DFT results

[ensemble Monte Carlo (on r2SCAN's valleys corrected by HSE06)] SnCa2O4 in Pbam: electron drift velocity reduction from E_peak to 2E_peak = 25 %, electron vd,max = 2.21 10⁷ cm/s, E-field to attain 90% of max. electron velocity = 440 kV/cm, Monte Carlo electron mobility along the field = 160 cm²/(V s), electric field at peak electron drift velocity = 590 kV/cm, average electron energy at 300 kV/cm = 0.092 eV
[ensemble Monte Carlo (on r2SCAN's valleys corrected by HSE06)] beta-GaLiO2: electron drift velocity reduction from E_peak to 2E_peak = 26 %, electron vd,max = 2.19 10⁷ cm/s, E-field to attain 90% of max. electron velocity = 550 kV/cm, Monte Carlo electron mobility along the field = 210 cm²/(V s), electric field at peak electron drift velocity = 750 kV/cm, average electron energy at 300 kV/cm = 0.084 eV